LDA gives tetragonal Al8NiCuMo2 (space group P4/mmm, No. 123) a unit cell volume (Z = 1) of 199.6 Å³.
PBEsol gives tetragonal W3MoNb12 (space group I4/mmm, No. 139) a volume of the unit cell (32 atoms) of 540.5 Å³.
B3LYP gives tetragonal AgInTe2 (silver indium ditelluride) (space group I-42d, No. 122) a volume of the conventional unit cell of 579.7 Å³ and a number of atoms in the cell of 16.
r2SCAN predicts that cubic Ga3OsU (space group Pm-3m, No. 221) has a volume of the unit cell (15 atoms) of 262.8 Å³.
r²SCAN+rVV10 predicts that monoclinic Ba6As3IBr2 (space group C2/m, No. 12) has a volume of the conventional unit cell of 941.0 Å³, a number of atoms in the cell of 24 and a volume per atom of 39.21 Å³.
PBEsol predicts that Zr5Se8 (space group R-3m) has a volume of the unit cell (hexagonal axes, Z = 3) of 892.6 Å³.
PBE predicts that BaYPb (space group Pnma) has a unit cell volume of 450.4 Å³ and a number of formula units Z of 4.
LDA gives rhombohedral Al3CuCa2 (space group R-3m, No. 166) a unit-cell volume (hexagonal axes, Z = 3) of 338.4 Å³.
r²SCAN+U predicts that tetragonal FeMnAcSrO6 (space group P4/nmm, No. 129) has a unit cell volume (20 atoms) of 238.2 Å³.
PBEsol predicts that orthorhombic PtAgW2 (space group Pmm2, No. 25) has a volume of the conventional unit cell (Z = 1) of 61.63 Å³ and a volume per atom of 15.41 Å³.
r²SCAN+rVV10 gives hexagonal Al2SbAs (space group P6_3mc, No. 186) a conventional cell volume of 206.9 Å³, a number of atoms in the cell of 8 and a volume per atom of 25.86 Å³.
PBEsol gives tetragonal GeO2 (germanium(IV) oxide) (space group I4_1/amd, No. 141) a unit cell volume (Z = 4) of 126.1 Å³ and a volume per atom of 10.51 Å³.
Stillinger-Weber (force field) predicts that orthorhombic Cd4SeTeS2 (space group Amm2, No. 38) has a unit cell volume of 442.5 Å³, a number of formula units Z of 2 and a volume per atom of 27.66 Å³.
r2SCAN gives cubic PdBiS (space group P2_13, No. 198) a unit-cell volume of 255.6 Å³, a number of atoms in the cell of 12 and a volume per atom of 21.30 Å³.
r2SCAN gives orthorhombic W2Bi2O9 (space group Pbcn, No. 60) a volume of the conventional unit cell (52 atoms) of 707.2 Å³.
r2SCAN predicts that tetragonal AlGa3Sb4 (space group I-42m, No. 121) has a unit cell volume (16 atoms) of 464.0 Å³.
PBE gives monoclinic Zr2VHfS8 (space group C2/m, No. 12) a cell volume (24 atoms) of 535.1 Å³.
r2SCAN gives Pb3HfTi2Se9 (space group Cmmm) a cell volume V of 805.9 Å³, a number of formula units Z of 2 and a volume per atom of 26.86 Å³.
r2SCAN gives orthorhombic MoNi2Ge2Si4 (space group C222, No. 21) a unit-cell volume of 247.2 Å³ and a number of atoms in the cell of 18.
r²SCAN+rVV10 gives cubic IrBaP (space group P2_13, No. 198) a unit-cell volume of 271.4 Å³, a number of formula units Z of 4 and a volume per atom of 22.62 Å³.
PBE gives tetragonal Ga2Al2Sr (space group I4/mmm, No. 139) a unit cell volume (10 atoms) of 217.0 Å³ and a volume per atom of 21.70 Å³.
PBEsol predicts that tetragonal AlScBa (space group I4/mmm, No. 139) has a unit-cell volume of 373.4 Å³, a number of formula units Z of 4 and a volume per atom of 31.12 Å³.
r2SCAN gives cubic MgPt7 (space group Fm-3m, No. 225) a cell volume (Z = 4) of 486.6 Å³.
SevenNet-0 (machine-learned potential) predicts that C15 GdMg2 has a unit-cell volume (24 atoms) of 633.9 Å³.